Computed values

Formula; Symmetry; System; Theory; Remark; Result
MoSi2; P4/mmm; on the lattice of FeSi2; DFT (LDA); -; lowest ω_opt(Γ) (< 0 if imaginary) 234.4 cm-1
Pd2AgAs; #225; -; GAM; -; lowest ω_opt(Γ) (< 0 if imaginary) 116.0 cm-1
L10 NiFe; P4/mmm; +0.5% biaxial strain in the (110) plane; DFT-HSE06; doubtful: it relaxed to a cell whose proportions differ from the given one's by over 8%; lowest ω_opt(Γ) (< 0 if imaginary) 213.5 cm-1
Au3InSnBi; #146; [11-20], [1-100] shear strain component = +5.4%; PET-OMAD-S (machine-learned potential); -; lowest ω_opt(Γ) (< 0 if imaginary) 23.53 cm-1
MgCl2; -; two-dimensional structure, biaxial strain ε∥ = +1%; DFT-r2SCAN; -; lowest ω_opt(Γ) (< 0 if imaginary) 156.9 cm-1
SnS2; #166; -; rVV10; -; lowest ω_opt(Γ) (< 0 if imaginary) 24.89 cm-1
LaPd4Zn; Cmmm; -3% biaxial strain in the (100) plane; DFT-PBEsol; -; lowest ω_opt(Γ) (< 0 if imaginary) 55.68 cm-1
YSc2In2N5; #8; under biaxial strain of +3% in the (001) plane; DFT-PBEsol; -; lowest ω_opt(Γ) (< 0 if imaginary) 95.07 cm-1
L12 ScRh3; -; -; DFT-r2SCAN; -; "lowest ω_opt(Γ) (< 0 if imaginary) 152.3 cm-1; EPC constant λ 0.445; mean free path of electrons at 300 K 6.537 nm"
AgPN2; #122; at a pressure of 16 GPa; BLYP; -; "lowest ω_opt(Γ) (< 0 if imaginary) 106.2 cm-1; orientationally averaged electronic relative permittivity εr,∞ 5.742; long-wavelength refractive index n∞ averaged over polarisation directions 2.396; ne − no -0.066"
Ta8Ag; I4/mmm; -; DFT-PBEsol; -; lowest ω_opt(Γ) (< 0 if imaginary) 82.59 cm-1
RbLiTeCl6; #149; -; r2SCAN+D3(BJ); -; "lowest ω_opt(Γ) (< 0 if imaginary) 43.79 cm-1; orientationally averaged electronic relative permittivity εr,∞ 3.012; long-wavelength refractive index n∞ averaged over polarisation directions 1.736; ne − no -0.128"